r2SCAN+rVV10 run on Y3LaTe6 (P2_1/m, monoclinic) finished: volume of the unit cell (Z = 2) = 665.8 Å³
MACE-MPA-0 (machine-learned potential) run on Li5PO (P4/mmm, tetragonal) finished: unit cell volume = 78.68 Å³, number of atoms in the cell = 7
MS1 run on Sr4N2HBr (R-3m, rhombohedral) finished: volume of the unit cell (hexagonal axes, 24 atoms) = 542.1 Å³
r2SCAN run on Pu2SmO6 (P-3m1, trigonal) finished: cell volume (Z = 1) = 117.7 Å³
mBEEF run on ZnAgMg6 (I4/mmm, tetragonal) finished: cell volume (Z = 2) = 322.1 Å³, volume per atom = 20.13 Å³
LDA run on Ge7Si3 (Imm2) finished: volume of the conventional unit cell = 421.4 Å³, number of atoms in the cell = 20, volume per atom = 21.07 Å³
HISS run on Mg2RuGa3 (R-3m) finished: volume of the conventional unit cell (hexagonal axes) = 293.1 Å³, number of formula units Z = 3
rev-vdW-DF2 run on AsSeCl (P6_3mc, hexagonal) finished: unit cell volume (Z = 2) = 145.5 Å³
r2SCAN+rVV10 run on ZrRb2I6 (P-3m1, trigonal) finished: unit-cell volume = 375.4 Å³, number of formula units Z = 1, volume per atom = 41.71 Å³
LDA run on CdHf2Mo (P4/mmm) finished: conventional cell volume = 74.44 Å³, number of atoms in the cell = 4
HISS run on Mg2ZnNiO4 (Pm) finished: volume of the conventional unit cell (Z = 1) = 93.34 Å³
PBEsol run on InGa2As3 (I-4m2) finished: conventional cell volume = 293.8 Å³, number of formula units Z = 2, volume per atom = 24.48 Å³